Simulation summary

Crystal  Symmetry  Case  Functional  Remark  Result
Rb2ZnU3S8  R3m  -  r2SCAN+rVV10  -  size of the spin moment per uranium atom with spin-orbit interaction included 1.76 μ_B; total ms (with SOC) 5.66 μB per formula unit
BaSr3Mg2  P4mm  -  r²SCAN  metallic, and in good metals electrons carry most of the heat  Pugh ratio (K/G) 1.50; longitudinal wave velocity 3.24 km s⁻¹; sound velocity vT (shear mode) 1.92 km s⁻¹; average speed of sound 2.13 km s⁻¹; Debye temperature θD 178 K; minimum lattice thermal conductivity 0.31 W/m-K
TiV4C4  C2/m  -  GGA-PBEsol  -  bulk modulus K 240 GPa
Ba2Ga2Al  C2/m  -  r²SCAN  -  minimum Ga–Ga interatomic distance 2.53 Å; shortest Ga–Al bond length 2.63 Å; shortest Ba–Ga bond length 3.33 Å
TiNiB3  Cmcm  -  r²SCAN  -  R at λ = 450 nm 49 %; R at λ = 550 nm 55 %; R at λ = 633 nm 54 %; R at λ = 650 nm 55 %
Mn2Pd4AlSn  R-3m  -  r²SCAN  -  size of the spin moment per manganese atom with spin-orbit interaction included 4.10 μ_B; total ms (with SOC) 8.75 μB per formula unit
ZnS2O6F2  P-3  -  r2SCAN+rVV10  -  energy spacing of the two uppermost valence bands 0.02 eV
Al4B6O15  R3  -  r²SCAN  -  C11 164 GPa; C12 49.1 GPa; C13 68.8 GPa; C33 405 GPa; C44 95.8 GPa; C14 -14.6 GPa
tin selenohypodiphosphate  P21/c  Br_Se, reduced coordinates (0.1, 0.19, 0.94), position 4e  r2SCAN+rVV10 with HSE06 band edges  -  (+/-) level relative to the valence band maximum 0.97 eV; (+/-) level's depth below the conduction band minimum 0.74 eV
SrCa2TeN4  Pmn21  -  PET-MAD-S 1.6 (machine-learned potential)  -  average volume per atom 18 Å³/atom
K5TlBr6  C2/m  -  r2SCAN+rVV10 shifted to the HSE06 gap  -  lowest photon energy with direct absorption coefficient α_dir ≥ 1 μm⁻¹ 5.08 eV; calculated blueshift of the absorption onset from the bandgap 0.03 eV; lowest photon energy with direct absorption coefficient α_dir ≥ 10 μm⁻¹ 5.31 eV; α_dir(589 nm) 0.00 per μm; η_max of an ideal 0.5 μm thick solar cell (direct transitions only) 0.0 %
MnIn2O5  Pnma  -  r2SCAN+U  -  shortest Mn–O bond length 1.82 Å; shortest In–O bond length 2.07 Å
K3Li2HgF8  P-3m1  -  r²SCAN  -  size of the spin moment per mercury atom with spin-orbit interaction included 0.24 μ_B; total ms (with SOC) 0.97 μB per formula unit
nickel(II) telluride  R-3m  -  r2SCAN+rVV10  -  L* (CIELAB colour) 82; CIELAB red-green coordinate a* 3; CIE 1976 b* coordinate 17; chroma (C*ab) 17
Hf4CoGa  P4/mcc  -  r²SCAN  -  formation enthalpy -0.3 eV/atom
CuIn2PSe2  I-4m2  -  r2SCAN+rVV10  -  Cu-projected mean phonon frequency 115 1/cm; In-projected mean phonon frequency 122 1/cm; P-projected mean phonon frequency 291 1/cm; Se-projected mean phonon frequency 156 1/cm
potassium triniobate  Cmcm  -  r²SCAN  -  hull distance 4 meV per atom; atomization energy per atom 6.42 eV/atom; ρ 4.08 g/cm³
Sr3Pd2Au9  Immm  -  r²SCAN  -  optical absorption per unit volume of a small spherical particle in water between 400 and 700 nm 22 μm²/μm³; optical absorption per unit volume of a small spherical particle in water between 700 and 1350 nm 6.6 μm²/μm³
La7GdO12  I212121  (011) surface, outermost layer La4O6, subsurface LaO2, from the bulk band edges  HSE  -  surface ionization potential (IP) 5.1 eV
BaMn2Pb2  I4/mmm  -  vdW-DF-cx  -  average volume per atom 26 Å³/atom
quadruple perovskite CeCu3Mn4O12  -  -  r2SCAN+U  -  per-atom electron population of the occupied Mn(3d) states 4.8; manganese 3d band centre (filled states only, Fermi level at zero) -4.77 eV; per-atom electron population of the occupied O(2p) states 5.0; oxygen 2p band centre (filled states only, Fermi level at zero) -4.37 eV
MgGa2SnN4  I-42m  -  GGA-PBEsol  -  bulk modulus K 156 GPa
Mg3HfTiMnN6  C2  -  LAK  doubtful  average electron effective mass 0.52 m_0
SrErInCl6  P-31c  -  r2SCAN+rVV10  -  hole effective mass mh* in the (001) plane 1.1 m_0; hole effective mass along the c axis 0.97 m_0
Cu5Te4  P4mm  -  r²SCAN  -  net magnetic moment μ 0.0 μB/atom
V5Fe4Zn  P4/mmm  -  r²SCAN  metallic, and in good metals electrons carry most of the heat  Pugh ratio (K/G) 1.31; longitudinal wave velocity 6.00 km s⁻¹; sound velocity vT (shear mode) 3.69 km s⁻¹; average speed of sound 4.07 km s⁻¹; Debye temperature θD 513 K; minimum lattice thermal conductivity 1.3 W/m-K
lithium fluorosulfonate  C2/m  (001) in-plane biaxial strain of +1.5%, no out-of-plane cell relaxation  rVV10  without LO-TO splitting  top zone-centre optical mode 1260 1/cm
Sc5HfGa6  Immm  -  r²SCAN  -  real part of the dielectric constant at a wavelength of 633 nm -2.5; Im(ε) at 633 nm 26
SrAu3Zn2  P6/mmm  -  optB88-vdW  -  average volume per atom 20 Å³/atom
MgCrRh4In2  P4/mmm  -  r²SCAN  -  mean net atomic charge of Mg from Bader analysis 1.61 e; mean net atomic charge of Cr from Bader analysis 0.96 e; mean net atomic charge of Rh from Bader analysis -0.92 e; mean net atomic charge of In from Bader analysis 0.56 e
Te2Se  P63mc  -  rVV10  -  lowest optical phonon frequency at Γ (imaginary shown as negative) 22.47 1/cm
NiAgIn4  P4/mmm  -  r²SCAN  without LO-TO splitting  top zone-centre optical mode 187 1/cm